| formula | method | static dielectric constant |
|---|---|---|
| vistepite (B2H2Mn4O18Si4Sn) | r2SCAN+U and HSE06 | 7.6 |